First-principles data

B2 CoGa (Pm-3m)
functional: DFT (PBEsol)
C44: 123.3 GPa
ν_VRH: 0.334
v_L (polycrystal): 5.695 km/s
isotropic aggregate V_S: 2.841 km/s
Debye temperature from elastic constants: 421.0 K